DFT results

crystal & symmetry & theory & specific heat (300 K) [J/(g K)] & molar electronic heat capacity C$_{e}$ [J/(mol K)] \\
\hline
strontium aluminum silicide SrAlSi & P$\bar{6}$m2, no. 187 & DFT (r2SCAN) & 0.492 & 0.9 \\